Q: What does HSE06+SOC give for Ca2Zn2As3 (C2/m)?
A: The electrical conductivity per relaxation time σ/τ of the undoped material at 600 K is 0.0033 ×10¹⁸ per Ω m s and the electrical conductivity per relaxation time σ/τ of the undoped material at 900 K is 0.074 ×10¹⁸ per Ω m s.

Q: What does r2SCAN+rVV10 give for a neutral Pd monovacancy (V(Pd)) in Fe3 Pd1 Ti4 (P4/mmm) (32 atoms/cell) (remark: doubtful)?
A: The density of states within about 0.4 eV of the Fermi energy is 0.728 states/eV per atom, the DOS spin polarization near E_F is -11.81 %, the net spin magnetisation per cell is 4.365 μB and the maximum local spin moment is 1.891 μB.

Q: What does r2SCAN give for Cs1 Ga1 Se2 (C2/c) (remark: without LO-TO splitting)?
A: The ω_max(Γ) is 288 1/cm.

Q: What does r2SCAN+rVV10 give for Fr3 O6 Rb1 Te2 (P-3m1)?
A: The ΔE_hull is 0.0 meV/atom, the D_calc is 5.93 g/cm^3 and the ΔH_f (incl. SOC) is -1.627 eV atom⁻¹.

Q: What does r2SCAN with HSE06 band edges give for a Co atom occupying a Sb lattice site (Co(Sb)) in O12 S3 Sb2 (P2₁/c) (Wyckoff 4e, fractional coordinates (0.35, 0.06, 0.78), defect formation energy minimized over allowed chemical potentials) (remark: further charges may be stable)?
A: The formation energy (charge 0, Fermi level at VBM) is 1.27 eV, the formation energy (charge -1, Fermi level at VBM) is 2.67 eV and the formation energy (charge -2, Fermi level at VBM) is 7.46 eV.

Q: What does r2SCAN give for Al2 Ni9 Ta1 (P4/mmm)?
A: The volume dependence of the magnetic moment, ∂ln m/∂ln V is 1.17 and the incompressibility K is 215 GPa.

Q: What does r2SCAN give for As3 K1 Zn4 (R-3m)?
A: The V_zz at the K nucleus is -1.74 ×10²¹ V/m², the (V_xx − V_yy)/V_zz at the K site is 0.00, the absolute value of eQV_zz/h at the potassium nucleus is 2.54 MHz and the frequency of the uppermost K NQR line is 1.27 MHz.

Q: What does r2SCAN+U give for Cr1 O3 Tm1 (Pnma)?
A: The phonon cutoff frequency is 711 1/cm, the first moment of the normalized phonon density of states is 369 1/cm, the first-moment Debye temperature is 709 K, the max. phononic bandgap width is 75 1/cm, the vibrational energy at 0 K is 68.7 meV/atom and the specific heat at constant volume at 298 K is 0.349 kJ/(kg K).